Zn3BeB6O13 (R3m), (10-10) surface | DFT-PBEsol | surface energy 1.30 J/m2
(21-30) hexagonal Al3Lu2Os surface (No. 194) | DFT (r2SCAN) | surface energy 1.62 J/m2
(100) orthorhombic BNi2 surface (No. 64), non-spin-polarized | DFT (r2SCAN) | surface energy 2.46 J/m2
(10-11) C40 Ge2Nb surface | DFT (r2SCAN) | surface energy 1.47 J/m2
(001) tetragonal AuIn2Ir8Sn7Ta9 surface (No. 119) | DFT (r2SCAN) (remark: may be polar) | surface energy 1.90 J/m2
(100) tetragonal CuInMg2S4 surface (No. 121), thickness t = 14.0 Å | hybrid DFT (HSE06) | surface energy 1.14 J/m2
(10-10) hexagonal PoZr surface (No. 194), thickness t = 13.0 Å | hybrid DFT (HSE06) (remark: doubtful: it includes the strain energy of another functional's geometry) | surface energy 0.35 J/m2
(010) orthorhombic O4RuW surface (No. 65), thickness t = 10.3 Å | SevenNet-l3i5 (machine-learned potential) | surface energy 0.80 J/m2
BaMn2Si2O7 (C2/c), (112) surface | r2SCAN+U | surface energy 0.88 J/m2
(001) tetragonal Hg2SiTe4 surface (No. 82) | r2SCAN+rVV10 | surface energy 0.33 J/m2